{"formula": "Tl4HoTm3S8", "sg": "R-3m, no. 166", "xc": "r2SCAN+rVV10", "V/N [A^3/atom]": 25.0}